Simulation summary

sodium protactinium iridium oxide Na2PaIrO6 (space group #12) by DFT (r2SCAN) -> volume 12.9 Å³/atom
AcNp2F11 (space group Ibam) by r²SCAN+U -> energy above hull 41 meV/atom, density 5.69 g/cm³
cesium potassium neptunium fluoride Cs2KNpF6 (space group #166) by hybrid DFT (HSE06) -> calculated band gap 2.52 eV
geversite (PtSb2) by DFT (r2SCAN) -> electrons per atom (filled shells, Pt 5d) 8.9, band centre from the Fermi level (filled shells, Pt 5d) -4.07 eV, electrons per atom (filled shells, Sb 5s) 1.7, band centre from the Fermi level (filled shells, Sb 5s) -9.54 eV, electrons per atom (filled shells, Sb 5p) 3.3, band centre from the Fermi level (filled shells, Sb 5p) -3.46 eV
Zr2Pt9Cu intermetallic (space group #123) by DFT (r2SCAN) -> elastic constant (C11) 324 GPa, elastic constant (C12) 189 GPa, elastic constant (C13) 200 GPa, elastic constant (C33) 317 GPa, elastic constant (C44) 113 GPa, elastic constant (C66) 99.1 GPa
Co5Ni (space group C2/m) by DFT (r2SCAN) -> calculated band gap 0.00 eV
P42/mnm MgF2(100) on I41/amd Mo2N(001) by r²SCAN+rVV10 (remark: an idealized interface; this method failed its lab check) -> inverse interface capacitance with relaxed ions -2.4 m²/F, added equivalent oxide thickness with relaxed ions -0.8 Å
ordered In0.5Al1.5NP (space group #156), constrained to the GaAl3N2P2 lattice by MACE-MPA-0 (machine-learned potential) -> lowest optical phonon at the zone centre (negative if imaginary) 62.03 cm⁻¹
Ta3In2CoBa6O18 (space group #166) by hybrid DFT (HSE06) -> calculated least direct gap 4.78 eV, calculated band gap with spin-orbit coupling 4.78 eV
Fm-3m rubidium chloride (100) on an I4/mmm Ca4As2O (001) substrate by r²SCAN+rVV10 with HSE06 band edges -> valence offset (film less substrate) -4.38 eV, conduction offset (film less substrate) 0.05 eV
tantalum vanadium boride TaVB3 (space group #63) by DFT (r2SCAN) -> plasma frequency 4.82 eV, rms Fermi velocity 4.73 ×10⁵ m/s, resistivity times mean free path 10.9 ×10⁻¹⁶ Ω m², lowest plasma frequency 4.29 eV, highest plasma frequency 5.26 eV, resistivity times mean free path along best axis 9.13 ×10⁻¹⁶ Ω m²
škáchaite (CaCoC2O6) by r²SCAN+U -> mean electron mass 8.40 m_e